crystal  symmetry  case  theory  remark  result
SbSiTe₃  R-3, No. 148  at 600 K  r2SCAN+rVV10  -  phonon frequency below which 50% of the heat is carried for a grain size of 100 nm 31 cm-1; phonon frequency below which 90% of the heat is carried for a grain size of 100 nm 86 cm-1
Li4SrAs2  R-3m  on the lattice of Li4SrP2  HSE06 hybrid DFT  -  computed band-gap energy 1.37 eV
zirconium silicon titanium oxide glass (Zr₀.₅₈Si₀.₂₃Ti₀.₁₉O₂)  -  -  r2SCAN+rVV10  a learned potential made the glass; this method failed its lab check; its conductivities tend to be low  κAF(300 K) 0.915 W m-1 K-1; α(300 K) 0.389 mm²/s
PtCsIO₆  P312, No. 149  -  r2SCAN meta-GGA  -  oxygen 2p occupation number per atom 4.9; VBM-referenced center of mass of the occupied O 2p partial DOS -3.19 eV
K₄(H₆TeO₆)(P₄O₁₂)·2H₂O  C2/c, No. 15  (11-2) slab, terminated by H (out of H₂O₃), with O (out of K₂HO₂), O, H, K₂HO (out of K₂HO₂), KO₂P, HO₃ (out of H₂O₃) and P beneath, from the bulk band edges  r2SCAN meta-GGA  -  surface electron affinity (EA) 2.20 eV
Al₄GaAg₅Ba₂  Amm2, No. 38  -  r2SCAN meta-GGA  -  unscreened free-carrier plasma energy ħω_p 2.81 eV; smallest principal value of unscreened ħω_p 2.70 eV; lowest bulk plasmon energy 10.42 eV; localized surface plasmon resonance quality factor −ε1/ε2 at 633 nm 0.10; solar absorptivity of the opaque material 42 %; daylight transmittance of a 10 nm film 22 %
HgAs₂  I4₁22, No. 98  (411) slab  r2SCAN meta-GGA  -  γ_surf 0.31 J/m²
SnSc₄O  C2/c, No. 15  -  r2SCAN meta-GGA  -  N(EF) with SOC 0.38 per eV per atom
V₂TaP  Cmcm, No. 63  -  r2SCAN meta-GGA  metallic, and in good metals electrons carry most of the heat  Pugh ratio (K/G) 1.89; longitudinal acoustic velocity 6.43 km/s; shear sound velocity 3.58 km/s; mean acoustic wave velocity 3.99 km/s; θ_Debye 494 K; minimum lattice thermal conductivity κ_min 1.3 W m-1 K-1
NaCa2SbBr8  P2/m  -  r2SCAN+rVV10  -  formation energy per atom -1.64 eV/atom
BiY₆Sb₂As₃  C2/m, No. 12  -  r2SCAN+rVV10  -  computed band-gap energy 0.00 eV
C2H4CuN8O2  P-1  -  r2SCAN+rVV10 and HSE06  -  optical dielectric constant 2.91; ionic dielectric constant ε_ion 1.62; refr. index 1.71; birefringence δ 0.327; reflectance R (hν < Eg) 0.068; electronic polarisability 14.8 Å³ per formula unit
C11H14ClN3O  P21  -  r2SCAN+rVV10  -  carbon 2p occupation number per atom 2.7; VBM-referenced center of mass of the occupied C 2p partial DOS -5.14 eV; hydrogen 1s occupation number per atom 0.6; VBM-referenced center of mass of the occupied H 1s partial DOS -6.69 eV; oxygen 2p occupation number per atom 4.7; VBM-referenced center of mass of the occupied O 2p partial DOS -3.60 eV
SnPt₂Sc  P6₃/mmc, No. 194  -  PET-OMat-S (machine-learned potential)  -  C44 35.93 GPa; Hill-averaged Poisson ratio 0.355; longitudinal sound velocity vl (polycrystalline) 4.060 km/s; transverse elastic wave velocity in the polycrystal 1.927 km/s; Debye temperature from elastic wave velocities 241.5 K
FeSnSbO6  P42nm  -  r2SCAN+U  -  me* (DOS) 9.6 m0; effective DOS Nc (T = 300 K) 7.4e+20 per cm³; splitting between the lowest CB and the next like-spin CB 0.00 eV; effective hole mass 1.7 m0; m*_DOS,h 1.6 m0; VB effective density of states at 300 K 5.2e+19 per cm³
ilmenite-type LiNbO3  R-3  -  r2SCAN meta-GGA  -  second-order elastic constant C11 225 GPa; second-order elastic constant C12 109 GPa; second-order elastic constant C13 19.3 GPa; second-order elastic constant C33 132 GPa; second-order elastic constant C44 21.8 GPa; second-order elastic constant C14 9.2 GPa